{"compound": "Ca3PdSn5", "space_group": "#189", "method": "r2SCAN", "distance to the convex hull [meV atom⁻¹]": 25, "cohesive energy (E_coh) [eV/atom]": 3.59, "N(EF) [per eV per atom]": 0.37, "band-structure Sommerfeld coefficient γ_band [mJ/(mol K²)]": 7.83, "mass per unit volume [g/cm^3]": 5.80, "SOC-corrected formation energy [eV/atom]": -0.628}
{"compound": "Sc4Ni2GaGe4", "space_group": "#12", "method": "r2SCAN", "distance to the convex hull [meV atom⁻¹]": 4, "cohesive energy (E_coh) [eV/atom]": 4.78, "N(EF) [per eV per atom]": 0.35, "band-structure Sommerfeld coefficient γ_band [mJ/(mol K²)]": 9.1, "mass per unit volume [g/cm^3]": 5.94}
{"compound": "Sr2NiTaO6", "space_group": "Fm-3m", "method": "r²SCAN+U", "distance to the convex hull [meV atom⁻¹]": 32, "N(EF) [per eV per atom]": 0.12, "band-structure Sommerfeld coefficient γ_band [mJ/(mol K²)]": 2.9, "mass per unit volume [g/cm^3]": 7.00, "SOC-corrected formation energy [eV/atom]": -2.790}
{"compound": "CdS", "space_group": "#136", "method": "r²SCAN+rVV10", "constant-volume heat capacity at 50 K [J/(mol K)]": 18.0, "constant-volume heat capacity at 100 K [J/(mol K)]": 30.6, "constant-volume heat capacity at 200 K [J/(mol K)]": 42.6, "constant-volume heat capacity at 298 K [J/(mol K)]": 46.2, "constant-volume heat capacity at 600 K [J/(mol K)]": 49.0, "constant-volume heat capacity at 1000 K [J/(mol K)]": 49.6, "experiment": "CdS (P63mc): heat capacity 47.6 J/(mol K) (300 K)"}
{"compound": "SrAg3In3", "space_group": "#59", "method": "r2SCAN", "distance to the convex hull [meV atom⁻¹]": 12, "cohesive energy (E_coh) [eV/atom]": 2.80, "N(EF) [per eV per atom]": 0.32, "band-structure Sommerfeld coefficient γ_band [mJ/(mol K²)]": 5.32, "mass per unit volume [g/cm^3]": 7.54}
{"compound": "ScTiB4", "space_group": "#191", "method": "PBEsol+DMFT", "electronic specific-heat coefficient γ [mJ/(mol K²)]": 3.714}
{"compound": "Ni2CoSe4", "space_group": "#2", "method": "r2SCAN", "distance to the convex hull [meV atom⁻¹]": 70, "N(EF) [per eV per atom]": 0.40, "band-structure Sommerfeld coefficient γ_band [mJ/(mol K²)]": 6.58, "mass per unit volume [g/cm^3]": 6.91}
{"compound": "ordered Mg0.75Cd0.25O", "space_group": "#65", "method": "r2SCAN", "vib. entropy (50 K) [J/(mol K)]": 1.0, "vib. entropy (100 K) [J/(mol K)]": 6.2, "vib. entropy (200 K) [J/(mol K)]": 21.6, "vib. entropy (298 K) [J/(mol K)]": 35.8, "vib. entropy (600 K) [J/(mol K)]": 66.6, "vib. entropy (1000 K) [J/(mol K)]": 91.0}
{"compound": "RuCo2NiGe2", "space_group": "#156", "system": "constrained to the RuCo2NiSi2 lattice", "method": "PBEsol+DMFT", "electronic specific-heat coefficient γ [mJ/(mol K²)]": 24.672}
{"compound": "Ca2PdAg", "space_group": "#225", "method": "r2SCAN", "distance to the convex hull [meV atom⁻¹]": 32, "cohesive energy (E_coh) [eV/atom]": 3.26, "N(EF) [per eV per atom]": 0.47, "band-structure Sommerfeld coefficient γ_band [mJ/(mol K²)]": 4.40, "mass per unit volume [g/cm^3]": 5.26}
{"compound": "Sr4AgTi3O12", "space_group": "Im-3m", "method": "r2SCAN", "distance to the convex hull [meV atom⁻¹]": 82, "cohesive energy (E_coh) [eV/atom]": 5.77, "N(EF) [per eV per atom]": 0.15, "band-structure Sommerfeld coefficient γ_band [mJ/(mol K²)]": 7.0, "mass per unit volume [g/cm^3]": 5.40}
{"compound": "Mg3ZrFe8", "space_group": "#160", "method": "r2SCAN", "distance to the convex hull [meV atom⁻¹]": 112, "cohesive energy (E_coh) [eV/atom]": 3.96, "N(EF) [per eV per atom]": 0.75, "band-structure Sommerfeld coefficient γ_band [mJ/(mol K²)]": 21.4, "mass per unit volume [g/cm^3]": 5.84}
{"compound": "MgNiPdGa", "space_group": "#216", "method": "r2SCAN", "distance to the convex hull [meV atom⁻¹]": 85, "cohesive energy (E_coh) [eV/atom]": 3.80, "N(EF) [per eV per atom]": 0.48, "band-structure Sommerfeld coefficient γ_band [mJ/(mol K²)]": 4.52, "mass per unit volume [g/cm^3]": 7.80}
{"compound": "Ruddlesden–Popper Sr3V2O7", "system": "+3.6% [100] uniaxial strain, lateral dimensions fixed", "method": "PBEsol+DMFT", "electronic specific-heat coefficient γ [mJ/(mol K²)]": 24.31}
{"compound": "ordered Ga0.5Al0.5Cl2", "space_group": "#52", "method": "r²SCAN+rVV10", "constant-volume heat capacity at 50 K [J/(mol K)]": 33.0, "constant-volume heat capacity at 100 K [J/(mol K)]": 49.5, "constant-volume heat capacity at 200 K [J/(mol K)]": 62.7, "constant-volume heat capacity at 298 K [J/(mol K)]": 68.1, "constant-volume heat capacity at 600 K [J/(mol K)]": 72.9, "constant-volume heat capacity at 1000 K [J/(mol K)]": 74.1}
{"compound": "ordered CdTe0.875Se0.125", "space_group": "#216", "method": "r²SCAN+rVV10", "constant-volume heat capacity at 50 K [J/(mol K)]": 26.0, "constant-volume heat capacity at 100 K [J/(mol K)]": 40.4, "constant-volume heat capacity at 200 K [J/(mol K)]": 47.2, "constant-volume heat capacity at 298 K [J/(mol K)]": 48.6, "constant-volume heat capacity at 600 K [J/(mol K)]": 49.6, "constant-volume heat capacity at 1000 K [J/(mol K)]": 49.8}